First-principles data

BaAu2SiTe3Se (P1, triclinic) | HSE06 hybrid DFT | maximum first-shell bond length around tellurium: 2.606 angstrom